DFT results

We ran r²SCAN on silicon nitride (space group P-43m) and found that its total spin moment per formula unit is 0.00 μB.
We ran r²SCAN on AuN4PdRe2 (space group P-3m1) and found that its total spin moment per formula unit is 0.00 μB.
We ran optB88-vdW+SOC on AlCr2Ru3 (space group P4/mmm) (remark: another spin order may be lower) and found that its total spin moment per formula unit is 2.96 μB.
When AuPt31S32 (space group Immm) is calculated with r²SCAN, the total spin moment per formula unit is 0.00 μB.
When Be8Cu3Si (space group P3m1) is calculated with r²SCAN, the total spin moment per formula unit is 0.00 μB.
We ran r²SCAN on Ag6AsGe6Sb5Se18 (space group P1) and found that its total spin moment per formula unit is 0.00 μB.
We ran LDA on AlAs4GaInV (space group Pm) (remark: another spin order may be lower) and found that its total spin moment per formula unit is 2.0 μB.
When Co8NiRh (space group P4/m) is calculated with BLYP (remark: another spin order may be lower), the total spin moment per formula unit is 14.94 μB.
We ran r2SCANh on Bi2O9Ti3 (space group C2/c) and found that its total spin moment per formula unit is 0.00 μB.
We ran r²SCAN on Ge2PrRh2 (space group I4/mmm) (remark: 4f moments left out) and found that its total spin moment per formula unit is 0.00 μB.
When MnFePtNi (space group Pmmm) is calculated with LDA (remark: another spin order may be lower), the total spin moment per formula unit is 6.74 μB.
We ran r²SCAN on Li2Ba5CaN2 (space group Amm2) and found that its total spin moment per formula unit is 0.00 μB.
When BCCoNb (space group P4/nmm) is calculated with PBE, the total spin moment per formula unit is 0.00 μB.
We ran HSEsol on K5Na3S4 (space group Pm) and found that its total spin moment per formula unit is 0.00 μB.
We ran r²SCAN on Ca2Ir2Mn (space group C2/c) and found that its total spin moment per formula unit is 0.29 μB.
We ran r²SCAN on Cl2Cr2Cu2O7 (space group C2/m) and found that its total spin moment per formula unit is 0.00 μB.